Computed values

Task: estimate the r2SCAN meta-GGA result for Nb2PtZn3 (P63/mmc).
Answer: energy above hull 41 meV/atom, cohesive energy 4.20 eV/atom, states at Fermi level 0.63 per eV per atom, unenhanced Sommerfeld coefficient 8.94 mJ/(mol K²), density 10.61 g/cm³ and formation energy with spin-orbit coupling -0.371 eV/atom

Q: What does PBEsol+DMFT give for rhombohedral SrCoCuZn (R3m) (constrained to the SrPdCuZn lattice)?
A: The electronic heat capacity coefficient γ is 11.780 mJ/(mol K²).

Q: What does r2SCAN meta-GGA give for Pr2O2(CN2) (P-3m1)?
A: The isochoric heat capacity (50 K) is 22.4 J/(mol K), the isochoric heat capacity (100 K) is 61.6 J/(mol K), the isochoric heat capacity (200 K) is 107.8 J/(mol K), the isochoric heat capacity (298 K) is 130.2 J/(mol K), the isochoric heat capacity (600 K) is 154.7 J/(mol K) and the isochoric heat capacity (1000 K) is 165.2 J/(mol K).

Q: What does r2SCAN meta-GGA give for monoclinic Y3CoPd (C2/m)?
A: The energy above hull is 96 meV/atom, the cohesive energy is 4.56 eV/atom, the states at Fermi level is 0.96 per eV per atom, the unenhanced Sommerfeld coefficient is 11.35 mJ/(mol K²) and the density is 6.08 g/cm³.

Q: What does PET-OMAD-S (machine-learned potential) give for LaSF (P4/nmm)?
A: The lowest optical phonon at the zone centre (negative if imaginary) is 74.04 cm⁻¹, the mean linear thermal expansion coefficient at 300 K is 8.991 10⁻⁶/K, the thermal expansion coefficient across the c axis at 300 K is -40.52 10⁻⁶/K, the thermal expansion coefficient along the c axis at 300 K is 108 10⁻⁶/K, the mean Grüneisen parameter at 300 K is 1.090 and the heat capacity at constant pressure at 300 K is 71.07 J/(mol K).

Q: What does PBEsol+DMFT give for orthorhombic LaCoSi2 (Cmcm)?
A: The electronic heat capacity coefficient γ is 5.872 mJ/(mol K²).

Q: What does r2SCAN, harmonic, at constant volume give for Ti3Cu3O (Fd-3m)?
A: The harmonic heat capacity at 298 K by r2SCAN is 154.7 J/(mol K).

Task: estimate the PBEsol+DMFT result for Co8Ge (I4/mmm).
Answer: electronic heat capacity coefficient γ 147.06 mJ/(mol K²)

Task: estimate the PBEsol+DMFT result for tetragonal SmNiSi (I41md).
Answer: electronic heat capacity coefficient γ 6.012 mJ/(mol K²)

Q: What does r2SCAN meta-GGA give for SrFe2Si2 (I4/mmm)?
A: The energy above hull is 108 meV/atom, the cohesive energy is 4.35 eV/atom, the states at Fermi level is 0.34 per eV per atom, the unenhanced Sommerfeld coefficient is 4.05 mJ/(mol K²) and the density is 4.77 g/cm³.

Task: estimate the r2SCAN meta-GGA result for cubic MgIr (Pm-3m).
Answer: energy above hull 107 meV/atom, cohesive energy 4.71 eV/atom, states at Fermi level 0.75 per eV per atom, unenhanced Sommerfeld coefficient 3.52 mJ/(mol K²), density 12.19 g/cm³ and formation energy with spin-orbit coupling -0.273 eV/atom

Q: What does r2SCAN, harmonic, at constant volume give for AcAsS (P21/m)?
A: The harmonic heat capacity at 298 K by r2SCAN is 71.1 J/(mol K).

Task: estimate the r2SCAN+rVV10 result for monoclinic AuIn5Te8 (C2).
Answer: isochoric heat capacity (50 K) 186 J/(mol K), isochoric heat capacity (100 K) 283 J/(mol K), isochoric heat capacity (200 K) 330 J/(mol K), isochoric heat capacity (298 K) 340 J/(mol K), isochoric heat capacity (600 K) 347 J/(mol K) and isochoric heat capacity (1000 K) 349 J/(mol K)

Task: estimate the PBEsol+DMFT result for orthorhombic TaNbMn (Imma).
Answer: electronic heat capacity coefficient γ 21.516 mJ/(mol K²)

Task: estimate the r2SCAN meta-GGA result for monoclinic Y6SbAs2S3 (C2/m).
Answer: energy above hull 31 meV/atom, cohesive energy 5.45 eV/atom, states at Fermi level 0.33 per eV per atom, unenhanced Sommerfeld coefficient 9.4 mJ/(mol K²), density 5.25 g/cm³ and formation energy with spin-orbit coupling -1.964 eV/atom

Task: estimate the PBEsol+DMFT result for orthorhombic PtCo2PdNi4 (Pmmm) (+0.5% [100] uniaxial strain).
Answer: electronic heat capacity coefficient γ 198.72 mJ/(mol K²)

Q: What does r2SCAN, harmonic, at constant volume give for Tb3Ge2ReO12 (C2/c) (element: Ge)?
A: The harmonic heat capacity at 298 K by r2SCAN is 331 J/(mol K).

Q: What does r2SCAN meta-GGA give for open-framework Si (Si24) (Cmcm)?
A: The lowest optical phonon at the zone centre (negative if imaginary) is 59.32 cm⁻¹, the mean linear thermal expansion coefficient at 300 K is 1.957 10⁻⁶/K, the mean Grüneisen parameter at 300 K is 0.324, the heat capacity at constant pressure at 300 K is 2.392 k_B per atom and the entropy at 298.15 K is 2.367 k_B per atom.
Experimentally, Si (A4, Fd-3m) has a standard entropy of 18.72 J/(mol K) (298 K). Experimentally, Si (cubic, Fd-3m) has a heat capacity of 20 J/(mol K) (single crystal). Experimentally, Si (diamond structure, Fd-3m) has a linear thermal expansion coefficient of 2.6 10⁻⁶/K (298 K). Experimentally, Si (diamond, Fd-3m) has a Grüneisen parameter of 0.44.

Task: estimate the r2SCAN+U result for cubic BiCu6O8 (Fm-3m).
Answer: energy above hull 64 meV/atom, states at Fermi level 0.05 per eV per atom, unenhanced Sommerfeld coefficient 1.6 mJ/(mol K²), density 5.88 g/cm³ and formation energy with spin-orbit coupling -0.793 eV/atom

Task: estimate the r2SCAN meta-GGA result for rhombohedral CaMg2Cu9 (R-3m).
Answer: energy above hull 0.0 meV/atom, cohesive energy 3.50 eV/atom, states at Fermi level 0.30 per eV per atom, unenhanced Sommerfeld coefficient 8.4 mJ/(mol K²) and density 6.37 g/cm³

Task: estimate the r2SCAN meta-GGA result for orthorhombic TaW2B4 (Immm).
Answer: energy above hull 29 meV/atom, cohesive energy 7.46 eV/atom, states at Fermi level 0.29 per eV per atom, unenhanced Sommerfeld coefficient 4.83 mJ/(mol K²), density 14.32 g/cm³ and formation energy with spin-orbit coupling -0.491 eV/atom

Task: estimate the PBEsol+DMFT result for rhombohedral Hf3Co4Al (R-3m) (constrained to the Hf3Ru4Al lattice).
Answer: electronic heat capacity coefficient γ 48.384 mJ/(mol K²)

Task: estimate the r2SCAN meta-GGA result for tetragonal Mg2Au6Zn (P42/mnm).
Answer: energy above hull 5 meV/atom, cohesive energy 3.21 eV/atom, states at Fermi level 0.24 per eV per atom, unenhanced Sommerfeld coefficient 5.04 mJ/(mol K²), density 14.14 g/cm³ and formation energy with spin-orbit coupling -0.393 eV/atom

Q: What does r2SCAN meta-GGA give for hexagonal niobium phosphide (NbP) (P-6m2)?
A: The isochoric heat capacity (50 K) is 4.2 J/(mol K), the isochoric heat capacity (100 K) is 18.2 J/(mol K), the isochoric heat capacity (200 K) is 36.2 J/(mol K), the isochoric heat capacity (298 K) is 42.8 J/(mol K), the isochoric heat capacity (600 K) is 48.0 J/(mol K) and the isochoric heat capacity (1000 K) is 49.2 J/(mol K).

Task: estimate the r2SCAN meta-GGA result for Ti2CuAs3 (P-4m2).
Answer: energy above hull 100 meV/atom, cohesive energy 4.25 eV/atom, states at Fermi level 0.52 per eV per atom, unenhanced Sommerfeld coefficient 7.32 mJ/(mol K²) and density 6.61 g/cm³

Q: What does r2SCAN meta-GGA give for tetragonal trinickel phosphide (Ni3P) (P42/n)?
A: The energy above hull is 16 meV/atom, the cohesive energy is 4.76 eV/atom, the states at Fermi level is 0.57 per eV per atom, the unenhanced Sommerfeld coefficient is 5.32 mJ/(mol K²) and the density is 8.06 g/cm³.
Experiment gives Ni3P (Fe3P type, I-4) a density of 7.7 g/cm³ (298 K). Experiment gives Ni3P (I-4) a Sommerfeld coefficient of 5.76 mJ/(mol K²) (single crystal).

Task: estimate the PBEsol+DMFT result for trigonal SrFe2S6 (P-31m).
Answer: electronic heat capacity coefficient γ 15.714 mJ/(mol K²)

Q: What does r2SCAN meta-GGA give for hexagonal LaRhPb (P-62m)?
A: The energy above hull is 0.0 meV/atom, the cohesive energy is 4.83 eV/atom, the states at Fermi level is 0.95 per eV per atom, the unenhanced Sommerfeld coefficient is 6.75 mJ/(mol K²), the density is 10.35 g/cm³ and the formation energy with spin-orbit coupling is -0.778 eV/atom.

Q: What does r2SCAN meta-GGA give for trigonal lanthanum dioxymonocyanamide (La2O2(CN2)) (P-3m1)?
A: The isochoric heat capacity (50 K) is 24.5 J/(mol K), the isochoric heat capacity (100 K) is 66.5 J/(mol K), the isochoric heat capacity (200 K) is 112.0 J/(mol K), the isochoric heat capacity (298 K) is 132.3 J/(mol K), the isochoric heat capacity (600 K) is 155.4 J/(mol K) and the isochoric heat capacity (1000 K) is 165.2 J/(mol K).

Q: What does r2SCAN meta-GGA give for Au7In3 with platinum occupying 13 out of 42 gold sites and bismuth occupying 5 out of 18 indium sites (remark: it fails the test of stability)?
A: The volume change on forming from the elements is -7.29 %, the heat of formation is -0.1853 eV/atom and the energy above competing phases is 0.0831 eV/atom.

Task: estimate the r2SCAN, harmonic result for hexagonal Rb3Se2S (P-62m).
Answer: ratio of the lowest phonon gap's upper edge to its lower (1 if there is no gap) by r2SCAN 1.65, zero-point energy by r2SCAN 18.7 meV per atom and vibrational entropy at 298 K by r2SCAN 289.2 J/(mol K)

Task: estimate the r2SCAN+U result for monoclinic K3Co2F7 (C2).
Answer: isochoric heat capacity (50 K) 67 J/(mol K), isochoric heat capacity (100 K) 161 J/(mol K), isochoric heat capacity (200 K) 241 J/(mol K), isochoric heat capacity (298 K) 269 J/(mol K), isochoric heat capacity (600 K) 292 J/(mol K) and isochoric heat capacity (1000 K) 296 J/(mol K)